Simulation summary

Crystal & Space group & Method & Result \\
\hline
BaY2GeN4 & Cmcm & r2SCAN & F$_{vib}$(50 K) 57 meV/atom; F$_{vib}$(100 K) 55 meV/atom; F$_{vib}$(200 K) 44 meV/atom; F$_{vib}$(298 K) 25 meV/atom; F$_{vib}$(600 K) -72 meV/atom; F$_{vib}$(1000 K) -257 meV/atom \\
Rb$_{2}$PbPuSe$_{4}$ & P2/m & r2SCAN+rVV10 & F$_{vib}$(50 K) 17 meV/atom; F$_{vib}$(100 K) 9 meV/atom; F$_{vib}$(200 K) -22 meV/atom; F$_{vib}$(298 K) -65 meV/atom; F$_{vib}$(600 K) -240 meV/atom; F$_{vib}$(1000 K) -532 meV/atom \\
BaAu$_{2}$GeS$_{4}$ & I222 & r2SCAN+rVV10 & F$_{vib}$(50 K) 32 meV/atom; F$_{vib}$(100 K) 26 meV/atom; F$_{vib}$(200 K) 2 meV/atom; F$_{vib}$(298 K) -32 meV/atom; F$_{vib}$(600 K) -177 meV/atom; F$_{vib}$(1000 K) -429 meV/atom \\
LiN$_{3}$ & C2/m & r2SCAN & F$_{vib}$(50 K) 103 meV/atom; F$_{vib}$(100 K) 102 meV/atom; F$_{vib}$(200 K) 93 meV/atom; F$_{vib}$(298 K) 77 meV/atom; F$_{vib}$(600 K) -4 meV/atom; F$_{vib}$(1000 K) -162 meV/atom \\
RbTaWO6 & Ima2 & r2SCAN & F$_{vib}$(50 K) 64 meV/atom; F$_{vib}$(100 K) 61 meV/atom; F$_{vib}$(200 K) 47 meV/atom; F$_{vib}$(298 K) 26 meV/atom; F$_{vib}$(600 K) -75 meV/atom; F$_{vib}$(1000 K) -264 meV/atom \\
ZnBeTe2 & I-42d & r2SCAN+rVV10 & F$_{vib}$(50 K) 37 meV/atom; F$_{vib}$(100 K) 32 meV/atom; F$_{vib}$(200 K) 13 meV/atom; F$_{vib}$(298 K) -17 meV/atom; F$_{vib}$(600 K) -149 meV/atom; F$_{vib}$(1000 K) -383 meV/atom \\
TaO2I & Cmcm & r2SCAN+rVV10 & F$_{vib}$(50 K) 54 meV/atom; F$_{vib}$(100 K) 51 meV/atom; F$_{vib}$(200 K) 36 meV/atom; F$_{vib}$(298 K) 12 meV/atom; F$_{vib}$(600 K) -99 meV/atom; F$_{vib}$(1000 K) -303 meV/atom \\
alpha-PbO2-type ZnF$_{2}$ & - & r2SCAN & F$_{vib}$(50 K) 48 meV/atom; F$_{vib}$(100 K) 46 meV/atom; F$_{vib}$(200 K) 34 meV/atom; F$_{vib}$(298 K) 13 meV/atom; F$_{vib}$(600 K) -91 meV/atom; F$_{vib}$(1000 K) -288 meV/atom \\
cubic antiperovskite Li$_{3}$OBr & - & r2SCAN & F$_{vib}$(50 K) 55 meV/atom; F$_{vib}$(100 K) 53 meV/atom; F$_{vib}$(200 K) 42 meV/atom; F$_{vib}$(298 K) 24 meV/atom; F$_{vib}$(600 K) -72 meV/atom; F$_{vib}$(1000 K) -257 meV/atom \\
Lu2O2(O2) & C2/m & r2SCAN & F$_{vib}$(50 K) 63 meV/atom; F$_{vib}$(100 K) 62 meV/atom; F$_{vib}$(200 K) 52 meV/atom; F$_{vib}$(298 K) 35 meV/atom; F$_{vib}$(600 K) -55 meV/atom; F$_{vib}$(1000 K) -229 meV/atom \\
Ba$_{6}$SbP$_{3}$ & P2$_{1}$/m & r2SCAN+rVV10 & F$_{vib}$(50 K) 19 meV/atom; F$_{vib}$(100 K) 11 meV/atom; F$_{vib}$(200 K) -19 meV/atom; F$_{vib}$(298 K) -60 meV/atom; F$_{vib}$(600 K) -231 meV/atom; F$_{vib}$(1000 K) -518 meV/atom \\
double perovskite Sr$_{2}$DyRuO$_{6}$ & - & r2SCAN & F$_{vib}$(50 K) 56 meV/atom; F$_{vib}$(100 K) 54 meV/atom; F$_{vib}$(200 K) 42 meV/atom; F$_{vib}$(298 K) 22 meV/atom; F$_{vib}$(600 K) -78 meV/atom; F$_{vib}$(1000 K) -267 meV/atom \\
K2HfF6 & C2/c & r2SCAN & F$_{vib}$(50 K) 46 meV/atom; F$_{vib}$(100 K) 43 meV/atom; F$_{vib}$(200 K) 29 meV/atom; F$_{vib}$(298 K) 5 meV/atom; F$_{vib}$(600 K) -106 meV/atom; F$_{vib}$(1000 K) -312 meV/atom \\
CuIn$_{2}$PSe$_{2}$ & I$\bar{4}$m2 & r2SCAN+rVV10 & F$_{vib}$(50 K) 29 meV/atom; F$_{vib}$(100 K) 23 meV/atom; F$_{vib}$(298 K) -34 meV/atom; F$_{vib}$(600 K) -180 meV/atom; F$_{vib}$(1000 K) -433 meV/atom \\
Ge$_{2}$TeS & P2$_{1}$/m & r2SCAN & F$_{vib}$(50 K) 22 meV/atom; F$_{vib}$(100 K) 15 meV/atom; F$_{vib}$(200 K) -11 meV/atom; F$_{vib}$(298 K) -50 meV/atom; F$_{vib}$(600 K) -211 meV/atom; F$_{vib}$(1000 K) -485 meV/atom \\
C$_{10}$H$_{16}$CdN$_{6}$NiO$_{2}$ & C2/c & r2SCAN+rVV10 & F$_{vib}$(50 K) 206 meV/atom; F$_{vib}$(100 K) 205 meV/atom; F$_{vib}$(200 K) 198 meV/atom; F$_{vib}$(298 K) 186 meV/atom; F$_{vib}$(600 K) 131 meV/atom; F$_{vib}$(1000 K) 21 meV/atom \\
(O$_{2}$)SnF$_{5}$ & C2 & r2SCAN+rVV10 & F$_{vib}$(50 K) 58 meV/atom; F$_{vib}$(100 K) 54 meV/atom; F$_{vib}$(200 K) 38 meV/atom; F$_{vib}$(298 K) 13 meV/atom; F$_{vib}$(600 K) -102 meV/atom; F$_{vib}$(1000 K) -310 meV/atom \\
MgNi2O4 & I41/amd & r2SCAN+U & F$_{vib}$(50 K) 75 meV/atom; F$_{vib}$(100 K) 74 meV/atom; F$_{vib}$(200 K) 68 meV/atom; F$_{vib}$(298 K) 56 meV/atom; F$_{vib}$(600 K) -15 meV/atom; F$_{vib}$(1000 K) -165 meV/atom \\
AgCd$_{2}$GaO$_{4}$ & I$\bar{4}$2m & r2SCAN & F$_{vib}$(50 K) 50 meV/atom; F$_{vib}$(100 K) 46 meV/atom; F$_{vib}$(200 K) 28 meV/atom; F$_{vib}$(298 K) 2 meV/atom; F$_{vib}$(600 K) -117 meV/atom; F$_{vib}$(1000 K) -331 meV/atom \\
HfGeTe$_{4}$ & Cmc2$_{1}$ & r2SCAN+rVV10 & F$_{vib}$(50 K) 21 meV/atom; F$_{vib}$(100 K) 14 meV/atom; F$_{vib}$(200 K) -13 meV/atom; F$_{vib}$(298 K) -51 meV/atom; F$_{vib}$(600 K) -214 meV/atom; F$_{vib}$(1000 K) -489 meV/atom \\
C54 TiGe$_{2}$ & - & r2SCAN & F$_{vib}$(50 K) 34 meV/atom; F$_{vib}$(100 K) 32 meV/atom; F$_{vib}$(200 K) 16 meV/atom; F$_{vib}$(298 K) -11 meV/atom; F$_{vib}$(600 K) -134 meV/atom; F$_{vib}$(1000 K) -358 meV/atom \\
PtVO$_{4}$ & I4$_{1}$md & r2SCAN & F$_{vib}$(50 K) 77 meV/atom; F$_{vib}$(100 K) 76 meV/atom; F$_{vib}$(200 K) 70 meV/atom; F$_{vib}$(298 K) 57 meV/atom; F$_{vib}$(600 K) -15 meV/atom; F$_{vib}$(1000 K) -166 meV/atom \\
Ba2MgF6 & P-3m1 & r2SCAN & F$_{vib}$(50 K) 43 meV/atom; F$_{vib}$(100 K) 40 meV/atom; F$_{vib}$(200 K) 25 meV/atom; F$_{vib}$(298 K) 1 meV/atom; F$_{vib}$(600 K) -113 meV/atom; F$_{vib}$(1000 K) -324 meV/atom \\
matlockite-type PbIF & - & r2SCAN+rVV10 & F$_{vib}$(50 K) 19 meV/atom; F$_{vib}$(100 K) 11 meV/atom; F$_{vib}$(200 K) -20 meV/atom; F$_{vib}$(298 K) -62 meV/atom; F$_{vib}$(600 K) -236 meV/atom; F$_{vib}$(1000 K) -526 meV/atom \\